Calculated properties

Q: What does r2SCAN give for La2IrAgZn (P21/m) (remark: metallic, and in good metals electrons carry most of the heat)?
A: The Pugh's ratio B/G is 3.54, the compressional wave velocity is 2.93 km s⁻¹, the transverse wave speed c$_{T}$ is 1.33 km s⁻¹, the average sound velocity is 1.50 km s⁻¹, the Debye temperature θ$_{D}$ is 153 K and the κ$_{L}$,min is 0.37 W/(m·K).